- KSbS2 (space group C2/c): HSE06+D3 volume per atom 27.1 Å³/atom